DFT results

| formula | space group | case | functional | remark | result |
|---|---|---|---|---|---|
| TiO(201̄)/InAs(110) | - | - | r2SCAN+rVV10 | this method failed a lab check: work of separation | work of separation 1.71 J/m² |
| Ca6Ge2ON | Fm-3m | - | r2SCAN meta-GGA | - | mean Bader basin volume (Ca) 14.3 Å³; mean Bader basin volume (Ge) 46.9 Å³; mean Bader basin volume (O) 15.9 Å³; mean Bader basin volume (N) 18.2 Å³ |
| amorphous 48.5BaO-21.2Al₂O₃-30.3HfO₂ (mol%) | - | - | r2SCAN+rVV10 | a learned potential made the glass | density 5.503 g/cm³; Young's modulus 70.263 GPa; mean coordination of the cations 5.629; mean bond length 2.351 Å; formation energy -3.360 eV/atom |
| KNaSc₂Cl₈ | P2/m | - | HSE06 hybrid DFT | - | theoretical band gap 4.69 eV |
| α-alumina | R3̄c | (V_Al + C_Al) complex | HSE06 hybrid DFT | C_Al–v_Al(-5) may not be converged | net spin moment (charge -5) 1 μB |
| YSc₂N₃ | P3̄m1 | - | r2SCAN+SOC | The undoped crystal's own electrons and holes change the coefficient by 10 μV/K or more up to 10¹⁹ per cm³ at 600 K and up to 10²⁰ at 900 K, and the second set's often at heavier doping and lower temperature too. Those values, of which some even have their sign reversed, hang on the gap, and on giving electrons and holes the same relaxation time. r2SCAN usually makes a gap too narrow. HSE06 gives these bands a gap of 0.90 eV | undoped conductivity over relaxation time (a, 300 K) 0.0025 ×10¹⁸ per Ω m s; undoped conductivity over relaxation time (a, 600 K) 0.25 ×10¹⁸ per Ω m s; undoped conductivity over relaxation time (a, 900 K) 1.5 ×10¹⁸ per Ω m s; undoped conductivity over relaxation time (c, 300 K) 0.0027 ×10¹⁸ per Ω m s; undoped conductivity over relaxation time (c, 600 K) 0.25 ×10¹⁸ per Ω m s; undoped conductivity over relaxation time (c, 900 K) 1.5 ×10¹⁸ per Ω m s |
| BaGaAsO | P6₃mc | - | r2SCAN meta-GGA | - | electron Frohlich coupling 0.518; electron polaron binding 18 meV; hole Frohlich coupling 0.915; hole polaron binding 33 meV |
| Cs₂SeBr₂F₄ | I4/mmm | - | HSE06 hybrid DFT | - | theoretical least direct gap 2.27 eV; theoretical band gap with spin-orbit coupling 2.25 eV |
| Cs2Pa3OsO12 | R-3m | - | r2SCAN meta-GGA | - | plasma frequency 0.25 eV; rms Fermi velocity 0.68 ×10⁵ m/s; resistivity times mean free path 615 ×10⁻¹⁶ Ω m²; lowest plasma frequency 0.19 eV; highest plasma frequency 0.27 eV; resistivity times mean free path along best axis 514 ×10⁻¹⁶ Ω m² |
| Gd4Ga2O9 | P21/c | - | r2SCAN meta-GGA | - | electron density of states mass 0.49 m_e; effective density of conduction states at 300 K 8.5e+18 per cm³; distance to the next conduction band of its spin 0.63 eV; hole mass 3.1 m_e; hole density of states mass 3.7 m_e; effective density of valence states at 300 K 1.8e+20 per cm³ |
| CsNaLiTaS₄ | I4̄ | at a pressure of 4 GPa | r2SCAN meta-GGA | - | volume 24.6 Å³ per atom |
| PbSe(100) with a CdSiAs₂(101) overlayer | - | - | r2SCAN+rVV10 with HSE06 band edges | - | valence offset (film less substrate) -0.44 eV |